[r2SCAN with HSE06's shift] a-GeAsSe (atomic ratio Ge:As:Se = 29:34:37) (remark: a learned potential made the glass; this method failed a lab check: Tauc gap, between like materials): calculated Tauc gap = 0.892 eV
[r2SCAN with HSE06 band edges] wolframite-type indium orthovanadate, Sn incorporated on the In sublattice (remark: further charges may be stable): emission width at 300 K (hole capture at charge 0) = 0.45 eV